formula & space group & case & method & remark & highest zone-center phonon frequency [cm-1] \\
\hline
LiPbTeF & No. 129 & at 6 GPa & r²SCAN & without LO-TO splitting & 424 \\
NbNi$_{3}$ & No. 221 & - & PET-OMat-S (machine-learned potential) & without LO-TO splitting & 241 \\